First-principles data

## orthorhombic TiCu2SrS4 (No. 23)
r²SCAN results
effective hole mass along the crystallographic c axis: 0.28 m_e
hole eff. mass (b direction): 0.47 m_e
hole mass along the a-axis: 1.1 m_e

## tetragonal Ru4FeTa5 (No. 123)
r2SCAN + spin-orbit coupling results
local orbital moment on Fe for spin quantisation along the c axis: 0.070 μ_B
orbital contribution to the Fe magnetic moment with spins oriented along the a axis: 0.060 μ_B

## CuCr2(P2O7)2 (P21/c)
r2SCAN+U results
number of 3d electrons per copper atom in filled states: 9.2
VBM-referenced center of mass of the occupied Cu 3d partial DOS: -3.98 eV
number of 3d electrons per chromium atom in filled states: 4.0
VBM-referenced center of mass of the occupied Cr 3d partial DOS: -2.27 eV
number of 3p electrons per phosphorus atom in filled states: 1.1
VBM-referenced center of mass of the occupied P 3p partial DOS: -6.06 eV

## tetragonal HfZnN2 (No. 122)
GGA-PBEsol results
v_t (polycrystal): 2.385 km/s
elastic-constant Debye temperature T_D: 337.6 K

## tetragonal PtPd4 (No. 87)
r²SCAN results
T_C: 460 K
magnetic transition temperature (MFA): 561 K
Curie–Weiss θ: 560 K
width of the magnon spectrum: 993 meV

## orthorhombic lanthanum tantalate (No. 36), (100) plane strained biaxially by -3%
r²SCAN results
strain energy: 17.90 meV/atom
average of the two in-plane principal stresses (tension taken as positive): -7.228 GPa

## monoclinic CaMgTe2O6 (No. 15), T = 300 K
r²SCAN results
phonon thermal conductivity (κ_ph): 1.4 W/m-K
isotopically pure lattice thermal conductivity: 1.4 W/m-K
κ_ph with boundary scattering for 100 nm grains: 1.3 W/m-K
phonon thermal diffusivity D_ph: 0.72 mm²/s
ρc_v: 1.96 MJ/(m³ K)
heat-capacity-weighted anharmonic linewidth (% of frequency): 4.1

## trigonal aluminum arsenate (No. 152), T = 600 K
r²SCAN results
upper cut-off frequency enclosing 50% of the integrated spectral thermal conductivity κ(ω) for 100 nm grains: 61 cm^-1
upper cut-off frequency enclosing 90% of the integrated spectral thermal conductivity κ(ω) for 100 nm grains: 269 cm^-1